Calculated properties

With r2SCAN, we obtain for Al4CdAs4Se [R3m, #160] an elastic constant (C11) of 127 GPa, an elastic constant (C12) of 43.9 GPa, an elastic constant (C13) of 38.0 GPa, an elastic constant (C33) of 143 GPa, an elastic constant (C44) of 30.9 GPa and an elastic constant (C14) of -10.6 GPa.
Calculations on intermetallic LaAuGa4 [P2_1/m, #11] with r2SCAN yield an elastic constant (C11) of 134 GPa, an elastic constant (C12) of 69.5 GPa, an elastic constant (C13) of 47.8 GPa, an elastic constant (C22) of 115 GPa, an elastic constant (C23) of 38.2 GPa and an elastic constant (C33) of 133 GPa.
With r2SCAN+U, we obtain for NiMn4O8 [C2/m] an elastic constant (C46) of 4.5 GPa.
With r2SCAN, we obtain for LaPt5 [P6/mmm] an elastic constant (C11) of 281 GPa, an elastic constant (C12) of 144 GPa, an elastic constant (C13) of 138 GPa, an elastic constant (C33) of 359 GPa and an elastic constant (C44) of 75.7 GPa.
With r2SCAN, we obtain for intermetallic LaAg [Cmcm, #63] an elastic constant (C44) of 10.5 GPa, an elastic constant (C55) of 20.6 GPa and an elastic constant (C66) of 3.2 GPa.
With r2SCAN+U, we obtain for MnCoYBaO5 [Cm, #8] an elastic constant (C11) of 344 GPa, an elastic constant (C12) of 90.3 GPa, an elastic constant (C13) of 70.4 GPa, an elastic constant (C22) of 344 GPa, an elastic constant (C23) of 66.2 GPa and an elastic constant (C33) of 187 GPa.
Calculations on Au3Zn [Cmce] with r2SCAN yield an elastic constant (C11) of 189 GPa, an elastic constant (C12) of 131 GPa, an elastic constant (C13) of 130 GPa, an elastic constant (C22) of 183 GPa, an elastic constant (C23) of 113 GPa and an elastic constant (C33) of 186 GPa.
With r2SCAN, we obtain for LaTiTaO6 (lanthanum titanium tantalum oxide) [C2, #5] an elastic constant (C46) of -8.0 GPa.
With r2SCAN+rVV10, we obtain for Au2Bi3 [P63/mmc] an elastic constant (C11) of 91.0 GPa, an elastic constant (C12) of 80.8 GPa, an elastic constant (C13) of 70.2 GPa, an elastic constant (C33) of 101 GPa and an elastic constant (C44) of 12.7 GPa.
Calculations on CaAsP [Pm, #6] with r2SCAN yield an elastic constant (C44) of 43.8 GPa, an elastic constant (C55) of 27.3 GPa, an elastic constant (C66) of 43.6 GPa, an elastic constant (C15) of -7.9 GPa, an elastic constant (C25) of 4.1 GPa and an elastic constant (C35) of -4.4 GPa.
Calculations on intermetallic HfBi [Pmmn, #59] with r2SCAN+rVV10 yield an elastic constant (C11) of 117 GPa, an elastic constant (C12) of 53.2 GPa, an elastic constant (C13) of 29.5 GPa, an elastic constant (C22) of 132 GPa, an elastic constant (C23) of 18.6 GPa and an elastic constant (C33) of 42.9 GPa.
Calculations on DyMgAg [P-62m] with r2SCAN yield an elastic constant (C11) of 83.5 GPa, an elastic constant (C12) of 45.1 GPa, an elastic constant (C13) of 59.6 GPa, an elastic constant (C33) of 72.6 GPa and an elastic constant (C44) of 35.2 GPa.
Calculations on C9H16N3O2P [P2_1, #4] with r2SCAN+rVV10 yield an elastic constant (C11) of 23.5 GPa, an elastic constant (C12) of 7.9 GPa, an elastic constant (C13) of 8.2 GPa, an elastic constant (C22) of 24.9 GPa, an elastic constant (C23) of 13.5 GPa and an elastic constant (C33) of 19.1 GPa.
With r2SCAN, we obtain for LaGaOS2 [Pbcm] an elastic constant (C11) of 163 GPa, an elastic constant (C12) of 52.2 GPa, an elastic constant (C13) of 56.6 GPa, an elastic constant (C22) of 133 GPa, an elastic constant (C23) of 51.9 GPa and an elastic constant (C33) of 150 GPa.
With r2SCAN+U, we obtain for MnMg2AsO6 [P1, #1] an elastic constant (C45) of -1.8 GPa, an elastic constant (C46) of 6.6 GPa and an elastic constant (C56) of -4.4 GPa.
Calculations on VTi2SbN [Cmcm, #63] with r2SCAN yield an elastic constant (C11) of 246 GPa, an elastic constant (C12) of 93.4 GPa, an elastic constant (C13) of 89.2 GPa, an elastic constant (C22) of 181 GPa, an elastic constant (C23) of 121 GPa and an elastic constant (C33) of 269 GPa.
Calculations on LaCrSi (lanthanum chromium silicide) [Pnma, #62] with r2SCAN yield an elastic constant (C11) of 154 GPa, an elastic constant (C12) of 35.0 GPa, an elastic constant (C13) of 42.6 GPa, an elastic constant (C22) of 139 GPa, an elastic constant (C23) of 47.9 GPa and an elastic constant (C33) of 92.1 GPa.
Calculations on intermetallic Y2Cu2In [Cmmm, #65] with r2SCAN yield an elastic constant (C11) of 98.5 GPa, an elastic constant (C12) of 65.2 GPa, an elastic constant (C13) of 74.1 GPa, an elastic constant (C22) of 135 GPa, an elastic constant (C23) of 38.5 GPa and an elastic constant (C33) of 94.3 GPa.
Calculations on Mn6Ge2P [P-62m, #189] with r2SCAN yield an elastic constant (C11) of 265 GPa, an elastic constant (C12) of 94.2 GPa, an elastic constant (C13) of 105 GPa, an elastic constant (C33) of 190 GPa and an elastic constant (C44) of 101 GPa.
With r2SCAN, we obtain for LaIrSi [P213] an elastic constant (C11) of 140 GPa, an elastic constant (C12) of 107 GPa and an elastic constant (C44) of 29.3 GPa.
Calculations on La2SnSe [Cmcm] with r2SCAN+rVV10 yield an elastic constant (C44) of 17.4 GPa, an elastic constant (C55) of 71.1 GPa and an elastic constant (C66) of 23.4 GPa.
With r2SCAN, we obtain for Y6CrO12 [R-3] an elastic constant (C15) of 11.2 GPa.
With r2SCAN, we obtain for Ba10(PO4)6S [P-3] an elastic constant (C15) of 1.4 GPa.
Calculations on BaCu2S2 [I41/amd] with r2SCAN yield an elastic constant (C11) of 72.3 GPa, an elastic constant (C12) of 13.2 GPa, an elastic constant (C13) of 29.8 GPa, an elastic constant (C33) of 95.8 GPa, an elastic constant (C44) of 7.1 GPa and an elastic constant (C66) of 6.4 GPa.
Calculations on SrPF [Cmcm, #63] with r2SCAN yield an elastic constant (C11) of 105 GPa, an elastic constant (C12) of 45.8 GPa, an elastic constant (C13) of 35.1 GPa, an elastic constant (C22) of 88.3 GPa, an elastic constant (C23) of 33.9 GPa and an elastic constant (C33) of 124 GPa.
Calculations on Mn5ON4 [Immm, #71] with r2SCAN yield an elastic constant (C44) of 124 GPa, an elastic constant (C55) of 85.2 GPa and an elastic constant (C66) of 126 GPa.
With r2SCAN+U, we obtain for Mn3ZnCaSi5O15 [P-1, #2] an elastic constant (C45) of -5.5 GPa, an elastic constant (C46) of -7.1 GPa and an elastic constant (C56) of 3.5 GPa.
With r2SCAN+rVV10, we obtain for Sr2LaIn2Sb4 (strontium lanthanum indium antimonide) [C2/m, #12] an elastic constant (C44) of 7.8 GPa, an elastic constant (C55) of 14.8 GPa, an elastic constant (C66) of 14.5 GPa, an elastic constant (C15) of 4.2 GPa, an elastic constant (C25) of 1.6 GPa and an elastic constant (C35) of 0.0 GPa.
With r2SCAN, we obtain for UAm6O12 (uranium americium oxide) [R-3, #148] an elastic constant (C15) of 1.2 GPa.
With r2SCAN+rVV10, we obtain for BaAgBiTe3 (barium silver bismuth telluride) [P2_1/m, #11] an elastic constant (C11) of 39.4 GPa, an elastic constant (C12) of 27.5 GPa, an elastic constant (C13) of 24.3 GPa, an elastic constant (C22) of 72.3 GPa, an elastic constant (C23) of 20.1 GPa and an elastic constant (C33) of 65.6 GPa.
With r2SCAN+rVV10, we obtain for Ag2BaGeSe2S2 [C2, #5] an elastic constant (C46) of -4.2 GPa.
Calculations on C20H22F4O6S2 [C2, #5] with r2SCAN+rVV10 yield an elastic constant (C46) of 1.3 GPa.